Simulation summary

Compound	Symmetry	Theory	Result
rhombohedral Cs6NbF12	R-3, no. 148	DFT (r2SCAN)	E above hull 100 meV atom⁻¹; atomisation energy per atom 4.02 eV per atom; DOS at EF 0.43 per eV per atom; band value of the electronic specific heat coefficient 19.2 mJ/(mol K²); density ρ 3.40 g/cm3
Sc8CN3S4	R-3m	DFT (r2SCAN)	E above hull 36 meV atom⁻¹; atomisation energy per atom 6.11 eV per atom; DOS at EF 0.32 per eV per atom; band value of the electronic specific heat coefficient 12.0 mJ/(mol K²); density ρ 3.87 g/cm3
cubic NbFe4Cu	F-43m, no. 216	DFT (r2SCAN)	E above hull 108 meV atom⁻¹; atomisation energy per atom 4.74 eV per atom; DOS at EF 1.07 per eV per atom; band value of the electronic specific heat coefficient 15.18 mJ/(mol K²); density ρ 8.29 g/cm3
Sr6PtAu5	Cmmm	DFT (r2SCAN)	E above hull 65 meV atom⁻¹; atomisation energy per atom 3.57 eV per atom; DOS at EF 0.62 per eV per atom; band value of the electronic specific heat coefficient 17.5 mJ/(mol K²); density ρ 8.74 g/cm3; formation energy with SOC -0.753 eV per atom